r2SCAN predicts that hexagonal ZrCo<sub>6</sub>As<sub>4</sub> in P-6m2, #187 has a per-atom electron population of the occupied As(4p) states of 3.7 and an As 4p-band center vs. E<sub>F</sub> (occupied states) of -5.35 eV.
r2SCAN gives orthorhombic ZrCo<sub>6</sub>Zn<sub>5</sub> in Cmmm, #65 a per-atom electron population of the occupied Zr(4d) states of 3.6, a Zr 4d-band center vs. E<sub>F</sub> (occupied states) of -2.44 eV, a per-atom electron population of the occupied Co(3d) states of 8.0, a Co 3d-band center vs. E<sub>F</sub> (occupied states) of -1.89 eV, a per-atom electron population of the occupied Zn(3d) states of 9.9 and a Zn 3d-band center vs. E<sub>F</sub> (occupied states) of -7.18 eV.
r2SCAN gives V4InSnC2 in P-6m2 a per-atom electron population of the occupied Sn(5s) states of 1.4, a Sn 5s-band center vs. E<sub>F</sub> (occupied states) of -8.13 eV, a per-atom electron population of the occupied Sn(5p) states of 2.8, a per-atom electron population of the occupied C(2p) states of 3.3 and a C 2p-band center vs. E<sub>F</sub> (occupied states) of -4.56 eV.
r2SCAN gives hexagonal YNiSb in P6<sub>3</sub>mc, #186 a per-atom electron population of the occupied Sb(5p) states of 3.8 and a Sb 5p-band center vs. E<sub>F</sub> (occupied states) of -3.86 eV.
r2SCAN predicts that tetragonal FeRuRh<sub>2</sub> in P4/mmm, #123 has a per-atom electron population of the occupied Fe(3d) states of 6.5, a Fe 3d-band center vs. E<sub>F</sub> (occupied states) of -3.67 eV, a per-atom electron population of the occupied Ru(4d) states of 7.1, a Ru 4d-band center vs. E<sub>F</sub> (occupied states) of -3.10 eV, a per-atom electron population of the occupied Rh(4d) states of 8.2 and a Rh 4d-band center vs. E<sub>F</sub> (occupied states) of -3.22 eV.
r2SCAN predicts that tetragonal Zr<sub>2</sub>NbCu in P4/mmm, #123 has a per-atom electron population of the occupied Zr(4d) states of 3.1, a Zr 4d-band center vs. E<sub>F</sub> (occupied states) of -1.59 eV, a per-atom electron population of the occupied Nb(4d) states of 4.4, a Nb 4d-band center vs. E<sub>F</sub> (occupied states) of -1.31 eV, a per-atom electron population of the occupied Cu(3d) states of 9.7 and a Cu 3d-band center vs. E<sub>F</sub> (occupied states) of -3.30 eV.
r2SCAN gives orthorhombic Ag<sub>6</sub>Au<sub>5</sub>Bi in Cmmm, #65 a per-atom electron population of the occupied Ag(4d) states of 9.9, an Ag 4d-band center vs. E<sub>F</sub> (occupied states) of -4.68 eV, a per-atom electron population of the occupied Au(5d) states of 9.8, an Au 5d-band center vs. E<sub>F</sub> (occupied states) of -4.33 eV, a per-atom electron population of the occupied Bi(6s) states of 1.9 and a Bi 6s-band center vs. E<sub>F</sub> (occupied states) of -11.16 eV.
r²SCAN+U+rVV10 predicts that monoclinic Ag<sub>3</sub>MnCl<sub>8</sub> in C2/m, #12 has a per-atom electron population of the occupied Ag(4d) states of 9.5, an Ag 4d-band center vs. E<sub>F</sub> (occupied states) of -3.53 eV, a per-atom electron population of the occupied Mn(3d) states of 5.2, a Mn 3d-band center vs. E<sub>F</sub> (occupied states) of -3.08 eV, a per-atom electron population of the occupied Cl(3p) states of 5.5 and a Cl 3p-band center vs. E<sub>F</sub> (occupied states) of -2.80 eV.
r2SCAN predicts that tetragonal Ta<sub>3</sub>NbW<sub>2</sub> in P4/mmm, #123 has a per-atom electron population of the occupied Ta(5d) states of 4.0, a Ta 5d-band center vs. E<sub>F</sub> (occupied states) of -1.98 eV, a per-atom electron population of the occupied Nb(4d) states of 4.3, a Nb 4d-band center vs. E<sub>F</sub> (occupied states) of -1.71 eV, a per-atom electron population of the occupied W(5d) states of 5.0 and a W 5d-band center vs. E<sub>F</sub> (occupied states) of -2.03 eV.
r2SCAN gives Y4Zn3Sn in R-3m a per-atom electron population of the occupied Sn(5p) states of 3.3 and a Sn 5p-band center vs. E<sub>F</sub> (occupied states) of -2.40 eV.
r2SCAN predicts that Sb2(SO4)3 in R-3c has a per-atom electron population of the occupied O(2p) states of 4.8 and an occupied O 2p band center relative to the valence band maximum of -3.77 eV.
r²SCAN+rVV10 gives monoclinic AuSe<sub>2</sub>O<sub>5</sub> in C2/c, #15 a per-atom electron population of the occupied Au(5d) states of 9.2, an occupied Au 5d band center relative to the valence band maximum of -3.64 eV, a per-atom electron population of the occupied Se(4p) states of 2.0, an occupied Se 4p band center relative to the valence band maximum of -6.38 eV, a per-atom electron population of the occupied O(2p) states of 4.7 and an occupied O 2p band center relative to the valence band maximum of -4.58 eV.
r2SCAN predicts that La5Rh2Ag in I4/mcm has a per-atom electron population of the occupied Ag(4d) states of 9.7 and an Ag 4d-band center vs. E<sub>F</sub> (occupied states) of -4.99 eV.
r2SCAN predicts that Fe2Pd8Pt in Immm has a per-atom electron population of the occupied Fe(3d) states of 6.3, a Fe 3d-band center vs. E<sub>F</sub> (occupied states) of -4.06 eV, a per-atom electron population of the occupied Pd(4d) states of 9.3, a Pd 4d-band center vs. E<sub>F</sub> (occupied states) of -2.75 eV, a per-atom electron population of the occupied Pt(5d) states of 9.0 and a Pt 5d-band center vs. E<sub>F</sub> (occupied states) of -2.83 eV.
r²SCAN+rVV10 predicts that triclinic C<sub>16</sub>H<sub>22</sub>Br<sub>2</sub>N<sub>2</sub> in P-1, #2 has a per-atom electron population of the occupied C(2p) states of 2.8, an occupied C 2p band center relative to the valence band maximum of -5.20 eV, a per-atom electron population of the occupied H(1s) states of 0.7, an occupied H 1s band center relative to the valence band maximum of -5.64 eV, a per-atom electron population of the occupied N(2p) states of 2.5 and an occupied N 2p band center relative to the valence band maximum of -6.10 eV.
r2SCAN gives orthorhombic Mn<sub>2</sub>Pd<sub>5</sub>Zn in Pbam, #55 a per-atom electron population of the occupied Mn(3d) states of 5.4, a Mn 3d-band center vs. E<sub>F</sub> (occupied states) of -3.02 eV, a per-atom electron population of the occupied Pd(4d) states of 9.5, a Pd 4d-band center vs. E<sub>F</sub> (occupied states) of -2.81 eV, a per-atom electron population of the occupied Zn(3d) states of 10 and a Zn 3d-band center vs. E<sub>F</sub> (occupied states) of -7.05 eV.